ZnBe2CrN4 (space group Pc, No. 7); r2SCAN meta-GGA; ρ 4.35 g/cm³; E_hull (compound itself excluded from the hull) 109 meV atom⁻¹; E_coh 4.60 eV per atom
TaSeBr (space group C2/m, No. 12); r2SCAN meta-GGA; ρ 7.40 g/cm³; E_hull (compound itself excluded from the hull) 26 meV atom⁻¹; E_coh 4.89 eV per atom
CeFe2Si2 (space group I4/mmm, No. 139); r2SCAN meta-GGA; ρ 6.22 g/cm³; E_coh 5.04 eV per atom; electronic density of states at the Fermi level N(EF) 0.53 per eV per atom
EuCuAs (space group I4_1md, No. 109); DFT (PBE); ρ 7.56 g/cm³; E_hull (compound itself excluded from the hull) 25 meV atom⁻¹; E_coh 3.65 eV per atom; electronic density of states at the Fermi level N(EF) 0.80 per eV per atom
LiPO2F2 (space group P-42_1m, No. 113); r2SCAN meta-GGA; ρ 2.26 g/cm³; E_hull (compound itself excluded from the hull) 2 meV atom⁻¹; E_coh 4.73 eV per atom
Rb2LiCrI6 (space group P-3m1, No. 164); r2SCAN+rVV10; ρ 4.42 g/cm³; E_hull (compound itself excluded from the hull) 11 meV atom⁻¹; E_coh 2.79 eV per atom
CdGaI3 (space group R-3, No. 148); r2SCAN+rVV10; ρ 5.12 g/cm³; E_hull (compound itself excluded from the hull) 85 meV atom⁻¹; E_coh 2.24 eV per atom
Ba2YInSe2S3 (space group Cmc21); DFT (PBE); ρ 4.70 g/cm³; E_hull (compound itself excluded from the hull) 11 meV atom⁻¹; E_coh 4.47 eV per atom